Computed values

CuAu-ordered Ga0.5Al0.5N, N-on-Ga antisite (NGa) / HSE06 / (2-/-) defect level above the top of the valence band 3.84 eV / (2-/-) defect level below the bottom of the conduction band 0.33 eV
BaCuFeF6 in P212121 / r2SCAN+U / heat of formation -2.9 eV/atom
C7H10AgN3O3 in P-1 / r2SCAN+rVV10 / hole effective mass at 20° from the a* axis 8.0 m₀ / hole effective mass m_h* at 16° from [010] 10 m₀ / effective hole mass along a direction tilted 9° from the normal to the a–b plane 21 m₀
AgBrCl6 in P-1 / HSE06 / calculated band gap E_g 1.5 eV
Sc2RhIn8 in P4/mmm / r²SCAN (remark: metallic, and in good metals electrons carry most of the heat) / Pugh ratio (K/G) 2.40 / compressional wave velocity 3.92 km s⁻¹ / transverse wave speed c_T 2.03 km s⁻¹ / average sound velocity 2.27 km s⁻¹ / Debye temperature 241 K / κ_ph,min 0.56 W/m·K
MgRh3In2 in P4/mmm / r²SCAN / unscreened Drude plasma energy 4.58 eV / minimum principal-axis bare plasma energy ħω_p,min 4.20 eV / energy of the lowest-lying plasmon 13.39 eV / −Re(ε)/Im(ε) at a wavelength of 633 nm 0.08 / solar absorptance of an opaque sample 44 % / visible light transmittance of a 10 nm film 27 %
indium vanadate (010) [Cmcm] on top of barium germanate (001) [P212121] / r2SCAN+rVV10 / ideal work of separation 0.86 J/m² / shortest interatomic distance across the interface 2.16 Å / potential step due to the interface dipole 3.37 eV
BaSr3Ni in I4mm / r2SCAN+rVV10 / optical absorption per unit volume of a small spherical particle in water between 400 and 700 nm 40 μm²/μm³ / optical absorption per unit volume of a small spherical particle in water between 700 and 1350 nm 7.7 μm²/μm³
MnCo3Ge2 in P-3m1 / r²SCAN / smallest commensurate supercell area on InP(001) with strain ≤ 2% 227 Å² / lattice mismatch strain with the InP(001) substrate at the best simple match 3.9 %
Au2InGa2(10-10) in P63/mmc, terminated by half a plane of In over AuGa / r²SCAN / workfunction 4.1 eV
ZrTi5Fe6 in Cmmm / r²SCAN / interband ε_2 at 3 eV 33 / interband ε_2 at 5 eV 12
Mn5S8 in C2/m / r²SCAN / C44 42.7 GPa / C55 16.6 GPa / C66 23.8 GPa / C15 -4.8 GPa / C25 1.4 GPa / C35 -10.3 GPa
Y6P3Se2S in C2/m / r²SCAN / resistivity–mean free path product along the worst axis 24.8 ×10⁻¹⁶ Ω m²
CdSe in R3m / r2SCAN+rVV10 / effective mass of electrons 0.10 m₀ [experimental value: CdSe (phase not stated): electron mass 0.13 m_e (4 K)]
Ba2GaNbO6 in Fm-3m / HSE06 / calculated E_g^dir 4.828 eV
LaH2Cl in R-3m, atomically thin sheet, number of layers: 2 / r2SCAN+D4 / surface ionization potential (IP) 6.5 eV
tantalum carbide (100) [Fm-3m] on top of dihafnium silicide (001) [I4/mcm], fit 2 / r2SCAN+rVV10 / ideal work of separation 3.25 J/m² / shortest interatomic distance across the interface 2.35 Å / contact potential difference V_CPD -0.657 eV
PtAuZn4 in C2/m / r²SCAN / density of states at the Fermi energy including spin-orbit interaction 0.30 per eV per atom
La2NiP2 in I4/mmm / r²SCAN / mean atomic volume 25 Å^3/atom
SrCoN3 in Cmcm / r²SCAN / Co quadrupolar coupling magnitude 19.2 MHz / highest-frequency Co NQR line 4.11 MHz
Al5P4As in I-4m2 / PET-OMat-S (machine-learned potential) / isotropic shear modulus μ (Hill approximation) 45.38 GPa / Young's modulus (Voigt–Reuss–Hill average) 114.3 GPa / elastic stiffness constant C11 149.0 GPa / elastic stiffness constant C12 31.34 GPa / elastic stiffness constant C13 58.46 GPa / elastic stiffness constant C33 120.0 GPa
Sc6SbAs2S3 in C2/m / r²SCAN / average partial charge on scandium by Bader partitioning 1.64 e / average partial charge on antimony by Bader partitioning -1.55 e / average partial charge on arsenic by Bader partitioning -1.79 e / average partial charge on sulfur by Bader partitioning -1.57 e
TiNiAu in I4mm / r²SCAN / density of states at the Fermi energy including spin-orbit interaction 0.40 per eV per atom
perovskite LaWN3 / r²SCAN / mean atomic volume 13 Å^3/atom
Cs2FeMoS4 in Fddd / HSE06 / calculated band gap E_g 1.1 eV
Au2AgSb in Pmmm / r²SCAN / mean atomic volume 21 Å^3/atom
BSF7 in I23 / a learned potential, harmonic, on a structure that the potential relaxed and DFT didn't / MLIP-predicted lowest ω_opt(Γ) (< 0 if imaginary) 37 cm⁻¹ / highest Γ-point phonon frequency without LO-TO splitting (machine-learning potential) 1205 cm⁻¹ / lowest phonon frequency at cell-doubling wavevectors from a machine-learning potential (negative if imaginary) -7 cm⁻¹ / MLIP maximum phonon frequency 1229 cm⁻¹
Ba2CrN3 in P-1 / r2SCAN shifted to the HSE06 gap / calculated absorption onset energy minus bandgap 0.11 eV / direct-transition absorption onset at α = 10 × 10⁴ cm⁻¹ 2.16 eV / linear absorption coefficient (direct transitions, 589 nm) 7.6 per μm / maximum theoretical PV efficiency for a 0.5-micrometer-thick absorber (direct absorption only) 25.7 %
W(110) on WO2(111) (tugarinovite structure) / r2SCAN+rVV10 / ideal work of separation 2.68 J/m² / W_adh (upper limit 2 × metal surface energy) 2.68 J/m² / wetting angle θ 108 degrees / interfacial distance 1.58 Å
TaON in C2/m, interstitial N / HSE06 (remark: further charges may be stable) / (+/3+) defect level above the top of the valence band 1.55 eV / (+/3+) defect level below the bottom of the conduction band 1.83 eV / (-/+) defect level above the top of the valence band 1.89 eV / (-/+) defect level below the bottom of the conduction band 1.49 eV
Ta4AuZnC2 in P-6m2 / r²SCAN / average interband contribution to Im(ε) in the 800–2500 nm range 37
YPd2Al3 in P6/mmm, neutral Y vacancy, 54-atom cell, from the pure elements / PBEsol / formation energy 4.8 eV